Computed values

r2SCAN+U gives CoFe3(PO4)4 (Pm) a magnetic moment of 1.00 μB/formula unit.
r2SCAN+rVV10 predicts that USbP (P4/nmm, tetragonal) has a magnetic moment per formula unit of 0.00 μB.
r2SCAN+rVV10 predicts that CsRbGeCl6 (F-43m, cubic) has a total magnetic moment of 0.00 μB per formula unit.
r2SCAN predicts that CuIn2PN4 (I-4) has a magnetic moment per formula unit of 0.00 μB.
r2SCAN+rVV10 predicts that Li9Ni2O4F5 (Immm, orthorhombic) has a net magnetic moment of 0.00 μB/formula unit.
r2SCAN+rVV10 gives nickel iron selenide (NiFeSe4) (C2/m, monoclinic) a total magnetic moment per formula unit of 0.00 μB.
PBE predicts that KTiS2 (R-3m) (remark: other calculations of this phase find no net moment) has a magnetic moment of 0.95 μB per formula unit.
r2SCAN+U+rVV10 predicts that manganese bromide (MnBr4) (C2/c, monoclinic) has a net magnetic moment of 3.0 μB per formula unit.
BEEF-vdW gives double perovskite Sr2CoOsO6 (I4/m, tetragonal) (remark: other calculations of this phase find no net moment) a total magnetic moment of 4.63 μB per formula unit.
r2SCAN+D3(BJ) predicts that 1T-vanadium disulfide has a magnetic moment of 0.97 μB per formula unit.
r2SCAN+rVV10 gives barium gold telluride (BaAu2Te2) (Pnma, orthorhombic) a total spin moment of 0.00 μB/formula unit.
r2SCAN+U predicts that MnFe2Sb2(PO4)6 (R-3, rhombohedral) has a magnetic moment of 5.00 μB/formula unit.
r2SCAN predicts that scandium iridium gallium germanide (Sc3Ir3GaGe2) (P-62m, hexagonal) has a magnetic moment of 0.00 μB per formula unit.
PBEsol gives pyrophanite (MnTiO3) (R-3) (remark: not the ground state) a total magnetic moment per formula unit of 5.0 μB.
HISS predicts that Gd2Tl intermetallic (P6_3/mmc, hexagonal) (remark: other calculations of this phase find no net moment) has a net moment per formula unit of 15.18 μB.
r2SCAN+rVV10 gives Li4In11Sb (I4/mmm) a magnetic moment per formula unit of 0.00 μB.
r2SCAN gives lithium azide (I-4m2, tetragonal) a magnetic moment of 0.00 μB per formula unit.
r2SCAN gives Sc2Zr3Sn3 intermetallic (P6_3/mcm, hexagonal) (remark: the magnetic order is undecided) a net moment per formula unit of 0.00 μB.
r2SCAN gives LaNi2Ga2 intermetallic (I4/mmm, tetragonal) a magnetic moment of 0.00 μB/formula unit.
PBEsol+SOC gives Fe3Mo intermetallic (Pm-3n, cubic) (remark: doubtful) a magnetic moment of 5.63 μB per formula unit.
r2SCAN gives YMg7 intermetallic (Fm-3m, cubic) a magnetic moment per formula unit of 1.78 μB.
r2SCAN gives CaAlBO4 (P2_1, monoclinic) a total spin moment per formula unit of 0.00 μB.
PBE0 predicts that HfRh3 (Pm-3m) has a total spin moment per formula unit of 0.00 μB.
r2SCAN predicts that Li3Ni4PtGa2 intermetallic (R-3m, rhombohedral) has a magnetic moment of 0.00 μB/formula unit.
r2SCAN predicts that wurtz-stannite Ag2CdSiS4 has a total spin moment per formula unit of 0.00 μB.
r2SCAN+rVV10 gives Li3Sb4O12 (P-1) (remark: the magnetic order is undecided) a net magnetic moment of 1.00 μB/formula unit.
r2SCAN gives bismuth hafnium oxide (Bi12HfO20) (P1, triclinic) a total spin moment per formula unit of 0.00 μB.
r2SCAN predicts that nickel iron oxide (Ni2FeO4) (Fd-3m, cubic) has a total spin moment of 2.00 μB/formula unit.
r2SCAN gives NiTlOF3 (P2_1, monoclinic) a magnetic moment per formula unit of 0.00 μB.
r2SCAN+U gives Ag4CoF7 (P-1) a magnetic moment per formula unit of 0.00 μB.
r2SCAN+rVV10 predicts that lithium manganese zirconium iodide (Li2MnZr2I12) (P-31m, trigonal) (remark: the magnetic order is undecided) has a magnetic moment of 0.00 μB per formula unit.
LDA predicts that BaAuGa (P63/mmc) has a magnetic moment of 0.00 μB per formula unit.